Computed values

With HISS+SOC, we obtain for Sr$_3$Ca$_3$As$_4$P$_2$ (space group P$\bar{6}$2m) a unit cell volume (12 atoms) of 333.3 Å³.
Calculations on Zr$_5$NbSi$_4$ (space group P4/m) with r2SCAN yield a unit cell volume (Z = 1) of 182.3 Å³.
Calculations on LiPd$_2$Sb (space group Fm$\bar{3}$m) with r2SCAN yield a unit cell volume (16 atoms) of 253.1 Å³.
With r2SCAN, we obtain for U$_2$Ni$_{21}$B$_6$ (space group Fm$\bar{3}$m) a unit cell volume (Z = 4) of 1174 Å³.
Calculations on Ga8N2AsP3Sb2 (space group C2) with r2SCAN yield a unit cell volume of 625.3 Å³, a number of formula units Z of 2 and a volume per atom of 19.54 Å³.
Calculations on Ba$_4$Ir$_3$O$_{12}$ (space group R$\bar{3}$m) with r2SCAN yield a unit cell volume (hexagonal axes, 57 atoms) of 862.4 Å³ and a volume per atom of 15.13 Å³.
Calculations on Ba3Ti2SnO9 (space group Cmmm) with r2SCAN yield a unit cell volume (30 atoms) of 396.9 Å³.
Calculations on LaGa$_2$ (space group I4$_1$/amd) with r2SCAN yield a unit cell volume (Z = 4) of 285.5 Å³.
With r2SCAN, we obtain for Mn$_3$ScCr$_2$O$_9$ (space group P6$_3$cm) a unit cell volume of 310.5 Å³, a number of atoms in the cell of 30 and a volume per atom of 10.35 Å³.
Calculations on Sc$_4$Ta$_4$Sn$_3$Ge (space group I4mm) with PBEsol yield a unit cell volume of 487.3 Å³ and a number of formula units Z of 2.
Calculations on InCuO (space group Cmme) with MACE-MPA-0 (machine-learned potential) yield a unit cell volume of 212.0 Å³ and a number of formula units Z of 4.
With PET-OMAD-S (machine-learned potential), we obtain for Zr$_3$In (space group Pm$\bar{3}$n) a unit cell volume of 173.0 Å³ and a number of formula units Z of 2.